- MgIn4P4Te (Imm2), bands: hse06, direction: fastest, kelvin: 300, field: 100, length: 50: ensemble Monte Carlo (on r2SCAN's valleys corrected by HSE06) peak drift velocity vp of electrons 2.19 10⁷ cm/s, electric field to reach 90% of the maximum electron drift velocity 12 kV/cm, threshold field Eth for peak electron velocity 17 kV/cm, electron velocity roll-off from the peak field Ep to 2E_p 31 %, electron drift velocity under an applied field of 100 kV/cm 0.91 10⁷ cm/s, average electron energy at 100 kV/cm 0.839 eV